DFT results

Crystal	Space group	Case	Theory	Total (electronic + ionic) dielectric constant
Ga7P4As3	R3m	lattice fixed to that of Al7P4As3	r2SCAN	12
Sr2SiTe2Se2	P21/m	-	r2SCAN and r2SCAN+rVV10	19
BaCaW2O8	I-4	-	PBEsol	12
Mg2AlTaN4	Pmn21	-	r2SCAN	9
IrAs3	Im-3	-	r2SCAN	21
Ca2LuRuO6	P21/c	-	r2SCAN and HSE06	22
boron disulfide	P21/c	-	r2SCAN and r2SCAN+rVV10	5
SrCaZnN2	I4mm	-	r2SCAN	18